Compound	Space group	Functional	Result
BaRhIn6 intermetallic	P4/mmm, #123	r2SCAN	energy above hull (E_hull) 33 meV per atom; atomization energy per atom 3.19 eV/atom; density of states at the Fermi energy 0.37 per eV per atom; Sommerfeld constant without mass enhancement 6.96 mJ/(mol K²); volumetric mass density 7.37 g/cm3
cubic strontium nickelate (SrNiO3)	-	r²SCAN+U	entropy of lattice vibrations at 50 K 8.5 J/(mol K); entropy of lattice vibrations at 100 K 35.5 J/(mol K); entropy of lattice vibrations at 200 K 89.0 J/(mol K); entropy of lattice vibrations at 298 K 129.5 J/(mol K); entropy of lattice vibrations at 600 K 210.5 J/(mol K); entropy of lattice vibrations at 1000 K 272.5 J/(mol K)